DFT results

[DFT (r2SCAN)] Ti4Ni3Zn2 (space group C2/m): electrons per atom (filled shells, Ti 3d) = 3.1, band centre from the Fermi level (filled shells, Ti 3d) = -1.72 eV, electrons per atom (filled shells, Ni 3d) = 8.8, band centre from the Fermi level (filled shells, Ni 3d) = -2.25 eV, electrons per atom (filled shells, Zn 3d) = 9.9, band centre from the Fermi level (filled shells, Zn 3d) = -7.27 eV
[r2SCAN+rVV10] C16H13Cl5CoN4 (space group P-1): formation energy = -0.21 eV/atom
[DFT (r2SCAN)] ZrO2 with a crystalline Mo3HfN4 metal gate, with 7 O/nm² at the interface (remark: a learned potential made the glass): work function of the parted electrode = 5.053 eV
[r2SCAN with HSE06 band edges] ordered BeSe0.5S0.5 (space group I-42d), nitrogen at the selenium position (NSe), under the most favorable growth conditions for the defect: formation energy with Fermi level in mid gap = 1.12 eV
[r2SCAN with the coupling to phonons] Ti3Co3Al (space group Cmcm): Sommerfeld coefficient γ in r2SCAN = 13.81 mJ/(mol K²)
[DFT (r2SCAN)] ScOs2 (space group Fd-3m): density of states within about 0.2 eV of the Fermi level = 0.933 states/eV per atom, shear modulus (Hill average) = 37.86 GPa, Young's modulus (Hill average) = 108.1 GPa, elastic constant C11 = 262.0 GPa, elastic constant C12 = 241.8 GPa, elastic constant C44 = 83.81 GPa
[r2SCAN+rVV10] USbSe4 (space group C2/m): formation energy = -0.85 eV/atom
[DFT (r2SCAN)] Ni2IrZn (space group Pmm2): interband ε2 (0.5 eV) = 99, interband ε2 (0.75 eV) = 58, interband ε2 (1 eV) = 57, interband ε2 (1.25 eV) = 45, interband ε2 (1.5 eV) = 32, interband ε2 (2 eV) = 23